First-principles data

compound & space group & system & method & ratio of the lowest phonon gap's upper edge to its lower (1 if there is no gap) by PBEsol & zero-point energy by PBEsol [meV per atom] & vibrational entropy at 298 K by PBEsol [J/(mol K)] & mean frequency of H's phonons by PBEsol [cm⁻¹] & mean force constant of H by PBEsol [N/m] & root-mean-square displacement of H along one axis at 0 K by PBEsol [Å] \\
\hline
tetragonal Rh2BeH2 & I4/mmm, no. 139 & element: H & PBEsol, harmonic & 1.47 & 73.0 & 94.5 & 623 & 25 & 0.1713 \\